DFT results

AgFeS$_2$ (I$\bar{4}$2d) / DFT (r2SCAN) / magnetic moment per atom 0.00 μB per atom